First-principles data

When CoPd2IrGe8 in C2 is calculated with PET-OMat-S (machine-learned potential), the unit-cell volume is 402.6 Å³, the number of formula units Z is 2 and the volume per atom is 16.77 Å³.
We ran SOGGA on Al$_{6}$Pd in P4/mmm, #123 and found that its unit-cell volume (7 atoms) is 116.5 Å³ and its volume per atom is 16.64 Å³.
We ran r2SCAN on Cr$_{3}$P$_{2}$Si in Pnma, #62 and found that its unit-cell volume is 334.8 Å³ and its number of atoms in the cell is 24.
We ran SevenNet-l3i5 (machine-learned potential) on RuCoNiGe6 in P3m1 and found that its unit-cell volume (Z = 1) is 141.2 Å³.
When K3Na3As2 in P21/m is calculated with r²SCAN+rVV10, the unit-cell volume is 479.4 Å³ and the number of atoms in the cell is 16.
We ran r2SCAN on Cl$_{4}$F$_{2}$Rb$_{2}$V in C2/m, #12 and found that its unit-cell volume (18 atoms) is 460.4 Å³ and its volume per atom is 25.58 Å³.
We ran r2SCAN on O$_{4}$Zn$_{2}$Zr in Pbcn, #60 and found that its unit-cell volume (28 atoms) is 339.9 Å³.
We ran PBEsol on Na2PbGeSe4 in Cm and found that its unit-cell volume (16 atoms) is 390.2 Å³.
We ran MACE-MPA-0 (machine-learned potential) on SSeZn$_{2}$ in Cm, #8 and found that its unit-cell volume is 352.2 Å³, its number of formula units Z is 4 and its volume per atom is 22.01 Å³.
When CrCu$_{2}$InO$_{4}$ in C2/m, #12 is calculated with r2SCAN (remark: not the ground state), the unit-cell volume is 196.2 Å³ and the number of atoms in the cell is 16.
We ran r²SCAN+U on Ba$_{3}$CaMo$_{2}$O$_{9}$ in C2, #5 and found that its unit-cell volume is 434.7 Å³ and its number of formula units Z is 2.
When Cd$_{2}$O$_{8}$Sn$_{3}$ in C2/m, #12 is calculated with PBEsol, the unit-cell volume (Z = 2) is 356.3 Å³ and the volume per atom is 13.70 Å³.
We ran r²SCAN+rVV10 on ITe in C2/m, #12 and found that its unit-cell volume (16 atoms) is 643.4 Å³ and its volume per atom is 40.21 Å³.
We ran BEEF-vdW on Al$_{2}$GeMn$_{2}$ in P$\bar{3}$m1, #164 and found that its unit-cell volume (5 atoms) is 75.25 Å³.
We ran PBEsol on NbO$_{6}$PbSr$_{2}$ in P4/mmm, #123 and found that its unit-cell volume (Z = 1) is 146.3 Å³.
When TcN in P63/mmc is calculated with r2SCAN, the unit-cell volume (4 atoms) is 38.32 Å³.
We ran MACE-MPA-0 (machine-learned potential) on LuNaO$_{2}$ in P6$_{3}$/mmc, #194 and found that its unit-cell volume (Z = 2) is 108.7 Å³.
We ran r²SCAN+rVV10 on C$_{7}$H$_{7}$NO$_{5}$S in P$\bar{1}$, #2 and found that its unit-cell volume (42 atoms) is 417.9 Å³.
When Na$_{2}$O$_{8}$TeTi$_{2}$ in C2/m, #12 is calculated with r²SCAN+rVV10, the unit-cell volume (26 atoms) is 326.0 Å³ and the volume per atom is 12.54 Å³.
When HfN$_{6}$Ti$_{2}$W$_{3}$ in P3m1, #156 is calculated with PBEsol, the unit-cell volume is 120.5 Å³ and the number of atoms in the cell is 12.
We ran r2SCAN on LuO$_{6}$SbSr$_{2}$ in R$\bar{3}$, #148 and found that its unit-cell volume (hexagonal axes, Z = 3) is 412.8 Å³.
We ran r2SCAN on AgMn$_{2}$ in I4/mmm, #139 and found that its unit-cell volume is 94.14 Å³ and its number of formula units Z is 2.
When AlPt$_{2}$ in Pnma, #62 is calculated with r2SCAN, the unit-cell volume (Z = 4) is 175.1 Å³.
We ran r2SCAN on ordered Hf$_{0.5}$Zr$_{0.5}$ in Pnma, #62 and found that its unit-cell volume (8 atoms) is 183.5 Å³.
When Cl$_{2}$SSr$_{2}$ in Ibam, #72 is calculated with PET-MAD-S 1.6+D3(BJ) (machine-learned potential), the unit-cell volume is 643.0 Å³, the number of formula units Z is 4 and the volume per atom is 32.15 Å³.
When MnPb$_{2}$Y in Pbam, #55 is calculated with r2SCAN, the unit-cell volume (Z = 12) is 1196 Å³ and the volume per atom is 24.91 Å³.
When Mg$_{2}$N$_{2}$Zn in I4/mmm, #139 is calculated with PET-MAD-S 1.6 (machine-learned potential), the unit-cell volume is 118.6 Å³ and the number of formula units Z is 2.
When C15 Al$_{2}$Sc in Fd$\bar{3}$m, #227 is calculated with PBEsol, the unit-cell volume (24 atoms) is 426.4 Å³.
When NpF4 in I422 is calculated with r2SCAN, the unit-cell volume (Z = 2) is 138.3 Å³.
We ran r²SCAN+rVV10 on BiGa$_{2}$La$_{5}$ in I4/mcm, #140 and found that its unit-cell volume is 999.0 Å³ and its number of atoms in the cell is 32.
We ran r²SCAN+rVV10 on ZB InP and found that its unit-cell volume is 203.8 Å³, its number of atoms in the cell is 8 and its volume per atom is 25.47 Å³.
We ran PBEsol on Au$_{2}$MgPbSn$_{2}$ in R3m, #160 and found that its unit-cell volume (hexagonal axes) is 436.8 Å³ and its number of atoms in the cell is 18.